DFT results

triclinic SiGe₃Te₄I₄ [P1]
functional: r2SCAN+D3(BJ)
volume: 36.5 Å3/atom

Pd8Ag [I4/mmm]
functional: PET-OMAD-S (machine-learned potential)
volume: 14.7 Å3/atom

tetragonal Ti₃As [P4₂/n]
functional: DFT (r2SCAN)
volume: 16.4 Å3/atom

orthorhombic CoPd₂Te₂ [Ibam]
functional: DFT (PBEsol)
volume: 17.7 Å3/atom

TaNbMo6 [P4/mmm], +1% biaxial strain in the (100) plane
functional: DFT (PBEsol)
volume: 16.0 Å3/atom

Na2Hg2TeSe [C2/m]
functional: r2SCAN+rVV10
volume: 29.1 Å3/atom

rhombohedral Mg₂Cd₂SeS₃ [R3m]
functional: DFT (r2SCAN)
volume: 24.8 Å3/atom

tetragonal PtAu₆Zn [I4/mmm]
functional: DFT (r2SCAN)
volume: 16.8 Å3/atom